Simulation summary

* C20H12Cd3N2O12 [P-1]: r2SCAN+rVV10 energy separation between the two highest valence bands 0.02 eV
* WRhPt₄ [Pmmm]: r²SCAN real part of the dielectric function at 633 nm -9.4, ε″(633 nm) 42